Ba4TeSe2S (Imma), (001) surface, ending in Ba2SeS over Ba2TeSe, from the bulk band edges by DFT-HSE06 → E_vac − E_CBM 1.9 eV
(100) BaMn3O14P4 surface (P2_1/c, No. 14), top layer half a layer of MnO2, then O, from the bulk band edges by DFT-HSE06 → E_vac − E_CBM 2.5 eV
(001) ordered ZnSnSb0.5As1.5 surface (C2, No. 5), top layer half a layer of Sb, then Zn, from the bulk band edges by r²SCAN+rVV10 → E_vac − E_CBM 4.2 eV
(100) ordered In0.4Ga0.6P0.8As0.2 surface (Imm2, No. 44), film 8.0 angstroms in thickness by DFT-r2SCAN → E_vac − E_CBM 4.0 eV
(100) sodium indium double tungstate surface (P2/c, No. 13), top layer half a layer of Na, then O, from the bulk band edges by DFT-r2SCAN → E_vac − E_CBM 1.1 eV
(10-2) Tutton salt Rb2Mn(SO4)2·6H2O surface, top layer H, then H and H, from the bulk band edges by r²SCAN+U → E_vac − E_CBM 0.9 eV
(10-12) F6MgMnZn surface (P-31c, No. 163), top layer 2 F, then 2 F and MgZn, from the bulk band edges by r²SCAN+U → E_vac − E_CBM 3.2 eV
(100) Ba2PSbZn surface (P2_1/m, No. 11), top layer P, then Ba, from the bulk band edges by DFT-HSE06 → E_vac − E_CBM 2.2 eV
In3AsSe2S (Pmn21), (110) surface, ending in S over InSe, from the bulk band edges by r²SCAN+rVV10 → E_vac − E_CBM 5.2 eV
Cu2SO4 (Fddd), (111) surface, ending in Cu over O, from the bulk band edges by r²SCAN+rVV10 → E_vac − E_CBM 3.6 eV
(110) wurtzstannite CZGS surface, top layer ZnS, then CuS, from the bulk band edges by DFT-r2SCAN → E_vac − E_CBM 4.0 eV
(20-1) Ag3P11 surface (Cm, No. 8), top layer 2 P, then P and Ag, from the bulk band edges by DFT-HSE06 → E_vac − E_CBM 3.9 eV